## La2Fe2Al (P4/mbm)
r2SCAN results
net magnetic moment μ: 0.80 μ_B/atom